First-principles data

At the MACE-MPA-0 (machine-learned potential) level, M'-yttrium tantalate (P2/c) shows a conventional cell volume of 152.8 Å³ and a number of atoms in the cell of 12. According to PET-OMat-S (machine-learned potential), CaLa2Ni2 (Cmmm) has a conventional cell volume of 266.6 Å³, a number of atoms in the cell of 10 and a volume per atom of 26.66 Å³. According to SCAN+rVV10, C16 Zr2Ni has a conventional cell volume of 215.8 Å³, a number of atoms in the cell of 12 and a volume per atom of 17.98 Å³. According to HSE06, BaSrCaMoO6 (F-43m) has a conventional cell volume (40 atoms) of 572.8 Å³. At the r2SCAN+rVV10 level, TlNpSnBr6 (P-31c) shows a conventional cell volume of 675.5 Å³, a number of atoms in the cell of 18 and a volume per atom of 37.53 Å³. According to BLYP, Cs2Ag2TiS4 (P42/mcm) has a conventional cell volume of 568.6 Å³ and a number of formula units Z of 2. According to r2SCAN, Y4RhCd (F-43m) has a conventional cell volume (96 atoms) of 2534 Å³. According to r2SCAN, Mn3AsN (P-4m2) has a conventional cell volume (Z = 1) of 69.15 Å³. At the MACE-MPA-0 (machine-learned potential) level, Fe2Ni3 (Immm) shows a conventional cell volume of 113.4 Å³ and a number of formula units Z of 2. At the r2SCAN+rVV10 level, InSbS3 (Cmc21) shows a conventional cell volume (Z = 4) of 475.0 Å³ and a volume per atom of 23.75 Å³. According to PBEsol, Li3Al2 (R-3m) has a conventional cell volume (hexagonal axes) of 238.1 Å³ and a number of formula units Z of 3. According to PBE, indium bismuthide (P63mc) has a conventional cell volume (Z = 2) of 160.8 Å³. At the r2SCAN+D4+SOC level, AgSbSe (C2/m) shows a conventional cell volume of 304.5 Å³ and a number of formula units Z of 4. According to MACE-MPA-0 (machine-learned potential), CoPtIr2Ge2Si6 (Pm) has a conventional cell volume of 188.0 Å³ and a number of formula units Z of 1. At the PBEsol level, LiAgCl2 (R3m) shows a conventional cell volume (hexagonal axes) of 272.5 Å³, a number of formula units Z of 3 and a volume per atom of 22.71 Å³. At the r2SCAN level, antifluorite disodium oxide shows a conventional cell volume of 166.2 Å³ and a number of formula units Z of 4. According to PBEsol, VTa2B2 (P4/mbm) has a conventional cell volume (10 atoms) of 114.6 Å³. According to r2SCAN, Sc4Ni8Pt8ZnAu3 (Fmm2) has a conventional cell volume of 1426 Å³ and a number of atoms in the cell of 96. At the r2SCAN+D4 level, Mg2Hg2ZnSe5 (R3m) shows a conventional cell volume (hexagonal axes) of 795.5 Å³, a number of atoms in the cell of 30 and a volume per atom of 26.52 Å³. According to PBE+U, Ag5CrO4 (Pmn21) has a conventional cell volume (Z = 2) of 311.0 Å³. At the SevenNet-l3i5 (machine-learned potential) level, B2 RhFe (Pm-3m) shows a conventional cell volume of 27.49 Å³, a number of formula units Z of 1 and a volume per atom of 13.74 Å³. At the PBE level, TaNbN2 (P3m1) shows a conventional cell volume of 129.6 Å³ and a number of formula units Z of 3. According to LDA, CaGe2 (P-3m1) has a conventional cell volume (3 atoms) of 65.26 Å³. According to r2SCAN+rVV10, Ca3Al2As4 (Pnnm) has a conventional cell volume of 427.9 Å³ and a number of atoms in the cell of 18.